Computed values

compound, symmetry, observed, method, result
MnZr(AsO4)2, I-4m2, -, r²SCAN+U, energy above hull 0.0 meV/atom; density 4.97 g/cm³
AgCu(SeO4)2, P-1, -, r²SCAN+U, energy above hull 2 meV/atom; density 4.74 g/cm³
C7H5Cl3O, P21/c, -, r²SCAN+rVV10, energy above hull 279 meV/atom; cohesive energy 4.71 eV/atom; density 1.77 g/cm³
Cs2TlBr5, Pnma, -, r²SCAN+rVV10, energy above hull 5 meV/atom; cohesive energy 2.80 eV/atom; density 4.83 g/cm³; formation energy with spin-orbit coupling -1.377 eV/atom
Cs2CeSc2S6, C2/m, -, r²SCAN+rVV10, energy above hull 10 meV/atom; cohesive energy 5.02 eV/atom; density 3.61 g/cm³
C9H25IN3NaO, C2/m, -, r²SCAN+rVV10, energy above hull 106 meV/atom; cohesive energy 3.96 eV/atom; density 1.54 g/cm³; formation energy with spin-orbit coupling -0.272 eV/atom
LiMn2(PO4)3, P-1, -, r²SCAN+U, energy above hull 14 meV/atom; density 3.26 g/cm³
NiTiO3, R3c, NiTiO3 (R-3): density 5.08 g/cm³, r²SCAN+U, energy above hull 10 meV/atom; density 5.08 g/cm³